Simulation summary

| Crystal | Space group | Functional | Remark | Result |
|---|---|---|---|---|
| MnRhZn2 | Fm-3m | r²SCAN | - | cell volume (16 atoms) 217.8 Å³ |
| MnIr8 | I4/mmm | GGA-PBEsol | - | cell volume (Z = 2) 247.6 Å³; volume per atom 13.75 Å³ |
| Ag4Cu3Al | I4/mmm | PET-OMAD-S (machine-learned potential) | - | cell volume (Z = 2) 230.7 Å³ |
| Ga3BiSe4Te2 | Cm | r²SCAN+rVV10 | - | cell volume (Z = 2) 552.0 Å³; volume per atom 27.60 Å³ |
| Mg2Zn3O5 | C2 | GGA-PBEsol | - | cell volume 236.2 Å³; number of formula units Z 2 |
| SrAg2O4 | I4_1/a | r²SCAN | - | cell volume 385.0 Å³; number of formula units Z 4 |
| Eu2HgAl | Fm-3m | PET-OMat-S (machine-learned potential) | - | cell volume 457.6 Å³; number of atoms in the cell 16 |
| NaLiInSbS4 | P2/m | r²SCAN | - | cell volume 165.2 Å³; number of formula units Z 1 |
| Ni9Si4B2 | I-42m | r²SCAN | - | cell volume (30 atoms) 303.6 Å³; volume per atom 10.12 Å³ |
| FeIr8 | I4/mmm | r²SCAN | - | cell volume 251.6 Å³; number of formula units Z 2 |
| Ta4N3 | I4/mmm | PET-OMat-S (machine-learned potential) | - | cell volume (Z = 2) 167.8 Å³ |
| LaAsS | Pnma | GGA-PBEsol | - | cell volume (12 atoms) 275.6 Å³; volume per atom 22.97 Å³ |
| AgBr2 | P-1 | HSEsol | - | cell volume (Z = 6) 514.6 Å³ |
| HfIn | P2_1/m | GGA-PBEsol | doubtful: it relaxed to a cell whose proportions differ from the given one's by over 8% | cell volume 84.37 Å³; number of formula units Z 2; volume per atom 21.09 Å³ |
| MgTi2Au3 | P4/mmm | SOGGA | - | cell volume 98.97 Å³; number of formula units Z 1; volume per atom 16.50 Å³ |
| Ti4MoB2 | P2/m | r²SCAN | - | cell volume (Z = 1) 91.56 Å³ |
| Ba2Cd | I4/mmm | r²SCAN+rVV10 | - | cell volume (6 atoms) 275.6 Å³ |
| ZrOSe | P2_13 | r²SCAN | - | cell volume 199.8 Å³; number of formula units Z 4 |
| KAu | Pm-3m | GGA-PBEsol | - | cell volume (Z = 1) 58.13 Å³ |
| CsNbCl6 | F-43m | GGA-PBEsol | - | cell volume (32 atoms) 1075 Å³ |
| LaBr3 | P6_3/mmc | r²SCAN+D4 | - | cell volume 330.6 Å³; number of formula units Z 2 |
| GeSc2Te4 | I-4m2 | CHGNet 0.3.0 (machine-learned potential) | - | cell volume (14 atoms) 407.9 Å³; volume per atom 29.13 Å³ |
| Cs2Ca6Ag2SnSb3 | P4mm | r²SCAN+rVV10 | - | cell volume (Z = 1) 461.2 Å³; volume per atom 32.94 Å³ |
| VMnCoSi | F-43m | GGA-PBEsol | - | cell volume 174.2 Å³; number of atoms in the cell 16 |